crystal	symmetry	functional	E<sub>form</sub> [eV/atom]
AlVWO<sub>6</sub>	Pbcn, #60	r2SCAN+U	-2.62
Y<sub>3</sub>CrS<sub>6</sub>	Pnnm, #58	r²SCAN	-2.06